DFT results

Formula; Space group; Functional; Electronic heat capacity coefficient γ [mJ/(mol K²)]; measured
Sn2NbSe2Te4; P3m1; PBEsol+DMFT; 12.402; -
NbO; Pm-3m; PBEsol+DMFT; 2.642; Sommerfeld coefficient = 2.48 mJ/(mol K²) (ordered defect NaCl)
TiCrMo; Imma; PBEsol+DMFT; 4.896; -
VZrCN; R3m; PBEsol+DMFT; 5.592; -